the zirconium chloride ZrCl₂ in P6₃/mmc was studied in PBEsol, with HSE06's band energies, where its acoustic-mode share of the resistance to electron transport, to the nearest 5 percent equals 5 %, its electron momentum relaxation time equals 32 fs, its μ_e (best axis, full e–ph matrix elements) equals 89 cm² V⁻¹ s⁻¹, its abs(S) at n_e = 10¹⁸ cm⁻³ (same model) equals 520 uV/K, its conduction-band density-of-states mass from the HSE06 band structure equals 2.19 m0 and its acoustic-phonon share of the inverse hole mobility 1/μ_h (nearest 5%) equals 5 %.